| formula | space group | method | remark | result |
|---|---|---|---|---|
| perovskite InCrO₃ | - | PET-OMat-S (machine-learned potential) | not the ground state | unit cell volume (Z = 4) 220.9 Å³ |
| HfAg | P4/nmm, no. 129 | vdW-DF-cx | - | cell volume V 75.36 Å³; number of formula units Z 2 |
| Y₅N | R3̄m, no. 166 | PBEsol | - | conventional cell volume (hexagonal axes, 18 atoms) 460.3 Å³; volume per atom 25.57 Å³ |
| YLi₂B₂C | I4/mmm, no. 139 | PW91 | - | unit cell volume 155.1 Å³; number of atoms in the cell 12; volume per atom 12.92 Å³ |